DFT results

hexagonal close-packed yttrium by DFT (r2SCAN) -> logarithmic derivative of the magnetic moment with respect to volume 0.36, bulk modulus (K) 41.0 GPa [experimental value: bulk modulus = 41.2 GPa (298 K)]